[HSE] anatase (titanium(IV) oxide), Al_{Ti}-N_{O} pair: E_b ((Al_{Ti}-N_{O})^+4 formed from Al_{Ti}^-1 + N_{O}^+5, energy released on pairing) = 0.96 eV, E_b ((Al_{Ti}-N_{O})^+1 formed from Al_{Ti}^-1 + N_{O}^+2, energy released on pairing) = 0.68 eV, E_b ((Al_{Ti}-N_{O})^-2 formed from Al_{Ti}^-1 + N_{O}^-1, energy released on pairing) = -0.34 eV
[r²SCAN] Sc4AuGeO (space group Cmcm): average imaginary part of the interband relative permittivity (800–2500 nm) = 31
[r²SCAN] Y6Fe3Ni (space group R-3m): net magnetization = 0.00 Bohr magnetons per atom
[r2SCAN+U] Ba4CuIr2O9 (space group P1): cell volume per atom = 15.3 A^3/atom